compound; symmetry; functional; result
tetragonal Mn₂Sb; P4/nmm; DFT-PBE; "unit cell volume (6 atoms) 99.87 Å³; volume per atom 16.64 Å³"
ZrBeCd; Cmcm; DFT-r2SCAN; volume of the conventional unit cell (Z = 4) 208.9 Å³
BaCeAs2; Fd-3m; DFT-r2SCAN; cell volume (Z = 16) 1993 Å³
Ni₃Pd; Cmmm; MEAM (force field); unit-cell volume (8 atoms) 97.79 Å³
HfMn6Sn5Sb; P-6m2; DFT-r2SCAN; "unit cell volume 240.2 Å³; number of atoms in the cell 13"
TiV₅; P3̄m1; PET-OMat-S (machine-learned potential); cell volume (6 atoms) 84.01 Å³
LiScSi; P6̄2m; DFT-PBE; "unit cell volume 153.4 Å³; number of atoms in the cell 9"
Rb₂Hg₂TeO₆; C2/m; DFT-r2SCAN; "conventional cell volume 385.7 Å³; number of formula units Z 2"
Ir₂Au₃; P3̄m1; DFT-r2SCAN; volume of the unit cell (Z = 16) 1294 Å³
C₁₅H₇Cl₂N₄O₂; P2₁/c; r²SCAN+D3(BJ); "volume of the unit cell (120 atoms) 1357 Å³; volume per atom 11.31 Å³"
Nb₃Ni; Pm3̄n; r²SCAN+rVV10; "cell volume V 129.3 Å³; number of atoms in the cell 8; volume per atom 16.16 Å³"
MoF₄; Cmmm; r²SCAN+U; unit cell volume (10 atoms) 114.4 Å³
ZnBeGe₂N₄; Pc; r²SCAN+rVV10; conventional cell volume (16 atoms) 163.7 Å³
ordered Mo₃Ge₀.₅Si₀.₅; Pm3̄; DFT-r2SCAN; conventional cell volume (8 atoms) 118.3 Å³
ScNbMo₂Fe₂; Imm2; PW91; "conventional cell volume 184.8 Å³; number of formula units Z 2"
NbSeS; P3m1; r²SCAN+D3(BJ); "unit cell volume 246.1 Å³; number of formula units Z 4"
LiPa₅S₈; C2; DFT-r2SCAN; "conventional cell volume 568.7 Å³; number of atoms in the cell 28"
Pd₅Pb; P3̄m1; DFT-r2SCAN; "cell volume V 389.0 Å³; number of formula units Z 4"
Sn₄GeS₃Te₂; R3m; MACE-MPA-0 (machine-learned potential); "volume of the unit cell (hexagonal axes) 839.6 Å³; number of formula units Z 3"
Hg₄As₂S; P4/mmm; DFT-PBE; cell volume (Z = 1) 179.6 Å³
Cs₂CdS₂; Ibam; DFT-r2SCAN; "cell volume 706.6 Å³; number of atoms in the cell 20"
Na₂LiAg₃Cl₆; C2/m; DFT-r2SCAN; "unit cell volume 502.6 Å³; number of formula units Z 2"
Co₂NiSi₆; P3̄m1; DFT-r2SCAN; "unit cell volume 113.3 Å³; number of formula units Z 1; volume per atom 12.59 Å³"
La2Ir2Ga3; C2/m; DFT-PBEsol; cell volume V (14 atoms) 280.3 Å³
ordered AgTa₀.₅Nb₀.₅O₃; R3; DFT-PBEsol; "unit cell volume (hexagonal axes) 359.4 Å³; number of atoms in the cell 30; volume per atom 11.98 Å³"
Nb5Co4Ru2Pt; Imm2; SevenNet-0 (machine-learned potential); volume of the unit cell (Z = 2) 358.7 Å³
BaPd₂PAs; Cm; DFT-PBEsol; "unit cell volume 207.5 Å³; number of formula units Z 2"
Zr₃Ta₃Mo₂Si₄; Amm2; DFT-PBEsol; volume of the conventional unit cell (24 atoms) 393.3 Å³
cubic Ag₂O; -; DFT-r2SCAN; unit cell volume (6 atoms) 107.4 Å³
SbNbO₄; Cmc2₁; DFT-PBEsol; conventional cell volume (Z = 4) 329.5 Å³
V₃Mo₃Sn₂; R32; HSEsol; "unit cell volume (hexagonal axes) 362.4 Å³; number of atoms in the cell 24"
Hg₃Ga₂Se₆; R3; r²SCAN+rVV10; "volume of the unit cell (hexagonal axes) 895.0 Å³; number of formula units Z 3"